DFT results

According to r2SCAN, CoAl(BO<sub>3</sub>)<sub>2</sub> [R-3] has a unit cell volume (hexagonal axes, Z = 3) of 236.4 Å³.
At the PBEsol level, Ge9Si7 [Cm] shows a unit cell volume of 686.1 Å³ and a number of atoms in the cell of 32.
According to r2SCAN, TlVO3 [Pc] has a unit cell volume (Z = 2) of 175.2 Å³.
At the r2SCAN+U level, MgCrV(PO4)2(OH)2 [P-1] shows a unit cell volume (Z = 1) of 175.1 Å³ and a volume per atom of 10.30 Å³.
At the PET-OMat-S (machine-learned potential) level, H<sub>12</sub>CrN<sub>4</sub>Cl<sub>2</sub>I [C2/m] shows a unit cell volume (40 atoms) of 558.5 Å³.
At the PBEsol level, WCoSi [Pnma] shows a unit cell volume of 148.1 Å³ and a number of formula units Z of 4.
At the r2SCAN level, Pb<sub>2</sub>TcO<sub>4</sub> [P4<sub>2</sub>/mbc] shows a unit cell volume of 469.0 Å³ and a number of formula units Z of 4.
According to PBEsol, PbMg<sub>2</sub>Se<sub>3</sub> [P-3m1] has a unit cell volume (6 atoms) of 137.6 Å³.